Simulation summary

formula  space group  case  theory  remark  result
CrGe2F6  C2/c  -  r²SCAN+U+rVV10  -  CBM effective mass 3.00 mₑ
Co2CuZr  P4/mmm, No. 123  -  r²SCAN  -  mean Bader charge on zirconium atoms 1.49 e; mean Bader charge on cobalt atoms -0.51 e; mean Bader charge on copper atoms -0.47 e
AlK6Na3Sb4  P6_3/mmc, No. 194  (0001) slab, top layer a half-occupied layer of K, then Sb and, on the other side, top layer a half-occupied layer of K, then Na3AlSb3  r²SCAN+rVV10  -  surface energy γ̄ (mean of top and bottom surfaces) 0.46 J m-2; occupied surface-state level above the bulk VBM 0.28 eV; E_CBM − ESS (lowest unoccupied surface state) 0.50 eV; mean tensile surface stress averaged over in-plane directions 0.1 N/m
β-O5V2  P2_1/m, No. 11  germanium substitutional on oxygen (site 5 of 5), 1 out of 20  rVV10  -  substitution energy 4.14 eV
B6Ca2O11  P2_1/c, No. 14  boron interstitial  r²SCAN with HSE06 band edges  further charges may be stable  (3+/+) thermodynamic transition level below the conduction band edge 4.62 eV; (+/−) thermodynamic transition level below the conduction band edge 2.82 eV; (−/2−) thermodynamic transition level below the conduction band edge 1.63 eV; (2−/3−) thermodynamic transition level below the conduction band edge 0.06 eV
Ni8RhY3  R-3m, No. 166  -  r²SCAN  -  total magnetic moment per atom 0.18 μ_B/atom
non-crystalline GeAsSeS (atomic ratio Ge:As:Se:S = 20:19:37:24)  -  -  r²SCAN+rVV10  a learned potential made the glass; this method failed its lab check; its conductivities tend to be low  κAF at 100 K 0.139 W/(m·K); κAF at 150 K 0.150 W/(m·K); κAF at 200 K 0.155 W/(m·K); κAF at 250 K 0.157 W/(m·K); κAF at 400 K 0.160 W/(m·K); κAF at 500 K 0.161 W/(m·K)
Pd2RhSb  P4/mmm  -  HSE  -  calculated VBM–CBM gap 0.00 eV